Calculated properties

We ran DFT-r2SCAN on MgZnBiSbN₄ (#7) and found that its shortest Sb nearest-neighbour distance is 1.985 angstrom and its maximum distance from Sb to its first-shell neighbors is 2.028 angstrom.